NaAl(PO4)F (C2/c) by DFT (r2SCAN) -> isochoric heat capacity (50 K) 12.0 J/(mol K), isochoric heat capacity (100 K) 43.2 J/(mol K), isochoric heat capacity (200 K) 98.4 J/(mol K), isochoric heat capacity (298 K) 131.2 J/(mol K), isochoric heat capacity (600 K) 174.4 J/(mol K), isochoric heat capacity (1000 K) 189.6 J/(mol K)
ottemannite ditin trisulfide (Sn2S3) by r2SCAN+rVV10 -> isochoric heat capacity (50 K) 35.0 J/(mol K), isochoric heat capacity (100 K) 71.5 J/(mol K), isochoric heat capacity (200 K) 105.0 J/(mol K), isochoric heat capacity (298 K) 115.0 J/(mol K), isochoric heat capacity (600 K) 122.0 J/(mol K), isochoric heat capacity (1000 K) 124.0 J/(mol K) [experiment: heat capacity 28.711 cal/(mol K) (298 K)]
Al2TeO6 (P42/mnm) by DFT (r2SCAN) -> isochoric heat capacity (50 K) 6.3 J/(mol K), isochoric heat capacity (100 K) 34.2 J/(mol K), isochoric heat capacity (200 K) 100.8 J/(mol K), isochoric heat capacity (298 K) 146.7 J/(mol K), isochoric heat capacity (600 K) 198.9 J/(mol K), isochoric heat capacity (1000 K) 214.2 J/(mol K)
Cr2VS4 (Cm) by DFT (r2SCAN) -> isochoric heat capacity (50 K) 19.6 J/(mol K), isochoric heat capacity (100 K) 72.1 J/(mol K), isochoric heat capacity (200 K) 133.0 J/(mol K), isochoric heat capacity (298 K) 153.3 J/(mol K), isochoric heat capacity (600 K) 168.7 J/(mol K), isochoric heat capacity (1000 K) 172.2 J/(mol K)
famatinite (Cu3SbS4) by DFT (r2SCAN) -> isochoric heat capacity (50 K) 60.0 J/(mol K), isochoric heat capacity (100 K) 116.0 J/(mol K), isochoric heat capacity (200 K) 168.0 J/(mol K), isochoric heat capacity (298 K) 184.0 J/(mol K), isochoric heat capacity (600 K) 195.2 J/(mol K), isochoric heat capacity (1000 K) 198.4 J/(mol K)
Ba3AlO4 (Pnma) by DFT (r2SCAN) -> isochoric heat capacity (50 K) 54.4 J/(mol K), isochoric heat capacity (100 K) 101.6 J/(mol K), isochoric heat capacity (200 K) 145.6 J/(mol K), isochoric heat capacity (298 K) 166.4 J/(mol K), isochoric heat capacity (600 K) 188.8 J/(mol K), isochoric heat capacity (1000 K) 195.2 J/(mol K)
BiZn2O2(PO4) (Pnma) by DFT (r2SCAN) -> isochoric heat capacity (50 K) 39 J/(mol K), isochoric heat capacity (100 K) 88 J/(mol K), isochoric heat capacity (200 K) 150 J/(mol K), isochoric heat capacity (298 K) 184 J/(mol K), isochoric heat capacity (600 K) 226 J/(mol K), isochoric heat capacity (1000 K) 240 J/(mol K)
KFe2S3 (Cmcm) by DFT (r2SCAN) -> isochoric heat capacity (50 K) 46.2 J/(mol K), isochoric heat capacity (100 K) 84.0 J/(mol K), isochoric heat capacity (200 K) 122.4 J/(mol K), isochoric heat capacity (298 K) 135.6 J/(mol K), isochoric heat capacity (600 K) 145.8 J/(mol K), isochoric heat capacity (1000 K) 148.2 J/(mol K)